{"compound": "cesium cadmium indium arsenide (CsCdInAs₂)", "space_group": "C2/m, #12", "method": "hybrid DFT (HSE06)", "theoretical smallest direct band-gap energy E_g,dir [eV]": 0.91, "theoretical E_gap with SO coupling [eV]": 0.84}
{"compound": "tin vanadium oxide (SnVO₄)", "space_group": "Cmmm, #65", "method": "hybrid DFT (HSE06)", "theoretical smallest direct band-gap energy E_g,dir [eV]": 2.90, "crystal density [g cm⁻³]": 5.98, "formation energy ΔE_cp relative to the most competing phases [meV per atom]": 25}
{"compound": "Al₂GeTe", "space_group": "I-42d, #122", "method": "DFT (r2SCAN)", "theoretical smallest direct band-gap energy E_g,dir [eV]": 1.36}
{"compound": "C₁₄H₁₅FN₄O₄", "space_group": "P-1, #2", "method": "hybrid DFT (HSE06)", "theoretical smallest direct band-gap energy E_g,dir [eV]": 4.16, "theoretical E_gap with SO coupling [eV]": 4.13}
{"compound": "AlCdSbTe", "space_group": "R3m, #160", "method": "hybrid DFT (HSE06)", "theoretical smallest direct band-gap energy E_g,dir [eV]": 1.70, "crystal density [g cm⁻³]": 5.05, "formation energy ΔE_cp relative to the most competing phases [meV per atom]": 21}
{"compound": "In₂CdGeN₄", "space_group": "Cmc2₁, #36", "method": "DFT (r2SCAN)", "theoretical smallest direct band-gap energy E_g,dir [eV]": 0.29}
{"compound": "topaz-type Al₂GeO₄F₂", "method": "hybrid DFT (HSE06)", "theoretical smallest direct band-gap energy E_g,dir [eV]": 6.47, "theoretical E_gap with SO coupling [eV]": 6.47}
{"compound": "CaGeI₄", "space_group": "Cmmm, #65", "method": "hybrid DFT (HSE06)", "theoretical smallest direct band-gap energy E_g,dir [eV]": 3.05}
{"compound": "C3H10NI", "space_group": "P21/m", "method": "hybrid DFT (HSE06)", "theoretical smallest direct band-gap energy E_g,dir [eV]": 5.78, "theoretical E_gap with SO coupling [eV]": 5.52, "theoretical direct band gap with SOC [eV]": 5.52}
{"compound": "potassium lead tantalum sulfide (K₃Pb₂TaS₆)", "space_group": "C2/m, #12", "method": "r2SCAN+rVV10", "theoretical smallest direct band-gap energy E_g,dir [eV]": 1.39, "theoretical E_gap with SO coupling [eV]": 1.25}
{"compound": "potassium cobalt oxide (K₄CoO₄)", "space_group": "P4₂/nmc, #137", "method": "hybrid DFT (HSE06)", "theoretical smallest direct band-gap energy E_g,dir [eV]": 3.37}
{"compound": "copper fluoride (CuF₂)", "space_group": "C2/m, #12", "method": "hybrid DFT (HSE06)", "theoretical smallest direct band-gap energy E_g,dir [eV]": 4.04}
{"compound": "HoSbTe3", "space_group": "R-3m", "method": "hybrid DFT (HSE06)", "remark": "4f levels left out", "theoretical smallest direct band-gap energy E_g,dir [eV]": 1.12}
{"compound": "strontium copper oxide (Sr₄CuO₆)", "space_group": "C2/c, #15", "method": "hybrid DFT (HSE06)", "theoretical smallest direct band-gap energy E_g,dir [eV]": 1.34}
{"compound": "CsBeVO4", "space_group": "Pnma", "method": "hybrid DFT (HSE06)", "theoretical smallest direct band-gap energy E_g,dir [eV]": 4.84, "theoretical E_gap with SO coupling [eV]": 4.84}
{"compound": "C12H10N2", "space_group": "Pc", "method": "hybrid DFT (HSE06)", "theoretical smallest direct band-gap energy E_g,dir [eV]": 3.28, "theoretical E_gap with SO coupling [eV]": 3.16}